Crystal  Space group  System  Functional  Result
CuAuO2  R-3m  -  r²SCAN  bulk modulus 171 GPa
ScHf3Fe4  R-3m  -  r²SCAN  absorption of a small sphere in water (400 to 700 nm) 9.5 μm²/μm³; absorption of a small sphere in water (700 to 1350 nm) 3.3 μm²/μm³
Ba3In2Al3  P63/mmc  (0001) surface plane, terminated by half a layer of Ba, with In beneath  r²SCAN  surface energy 0.44 J/m²
Ru2O2IBr3  P1  -  optB88-vdW  density of states within about 0.2 eV of the Fermi level 0.345 states/eV per atom
Ti5WCo4  P4/mmm  10 GPa  r²SCAN  change in volume -4.627 %
C24H42As2Cl2Pd  P-1  -  r2SCAN+rVV10  hole mass (at 3° from a) 27 m_e
SiSSe  Ima2  -1% (010) biaxial strain  HSE06+D3  volume 28.0 Å³ per atom
caesium lead iodide  Cmcm  at the lattice parameters of TlPbI3  r²SCAN  mean distance to the nearest neighbour 3.280 Å; mean distance from the Cs site to its 8 nearest neighbours 3.785 Å
chromium tetraphosphide  C2/c  -  revPBE+D3  magnetic moment 0.00 μB per atom
Mg2Y3Zn  P-3m1  -  GGA-PBEsol  lowest optical phonon at the zone centre (negative if imaginary) 71.91 cm⁻¹; resistivity from phonons at 300 K (in the basal plane) 68.69 μΩ cm; resistivity from phonons at 300 K (along c) 94.04 μΩ cm; electron-phonon coupling constant λ 0.532; electrons' mean free path at 300 K 2.158 nm
C14H18Cl2N6O6Pd  P-1  -  r2SCAN+rVV10  bulk modulus 13 GPa
FrAuThTe3  Cmcm  -  r2SCAN+rVV10  field gradient Vzz (Fr) 9.74 ×10²¹ V/m²; field gradient's asymmetry (Fr) 0.52; field gradient Vzz (Th) 8.49 ×10²¹ V/m²; field gradient's asymmetry (Th) 0.46; quadrupole coupling size (Th) 638 MHz; highest NQR line (Th) 184 MHz